| Formula | Symmetry | Functional | Remark | Result |
|---|---|---|---|---|
| Sn₈LiCs₇ | #205 | r²SCAN | - | net magnetic moment 0.00 μB/formula unit |
| SnTlLiO₄ | #74 | r²SCAN | - | total spin moment 0.00 μB/formula unit |
| Pb₄TlCs₃O₆ | #11 | HSE | - | total magnetic moment 0.00 μB per formula unit |
| RuV₂IrO₆ | #146 | r2SCAN+rVV10 | another spin order may be lower | net magnetic moment 3.0 μB per formula unit |
| Ru₃MnTi₂Si₂ | #115 | r²SCAN | - | total magnetic moment 0.92 μB/formula unit |
| Sr7Ag8Mg(AsO4)8 | Cm | HSE | - | net magnetic moment 0.00 μB/formula unit |
| Al₁₆MgSr₇Si₁₆O₆₄ | #1 | r²SCAN | - | net magnetic moment 0.00 μB per formula unit |
| EuRbO₂ | #166 | PBEsol+SOC | - | total magnetic moment 5.96 μB/formula unit |
| BaSr2GaO4F | I4/mcm | r²SCAN | - | M_tot per f.u. 0.00 Bohr magnetons |
| PuCr₄S₈ | #166 | r²SCAN | - | net magnetic moment 10.00 μB per formula unit |
| Cs2ZrF6 | Fm-3m | r²SCAN | - | net moment per formula unit 0.00 μB |
| Ba₄NaB₃N₆ | #229 | r²SCAN | - | total magnetic moment per formula unit 0.00 μB |
| HgGe₂Sb₂ | #166 | r2SCAN+rVV10 | - | total spin moment 0.00 μB per formula unit |
| Sr2CaUO6 | P21/c | r²SCAN | - | net magnetic moment 0.00 μB per formula unit |
| Mo₄N₃ | #44 | r2SCAN+rVV10 | - | total magnetic moment 0.00 μB per formula unit |
| Ag₂SrTeO₆ | #14 | r²SCAN | - | total spin moment per formula unit 0.00 μB |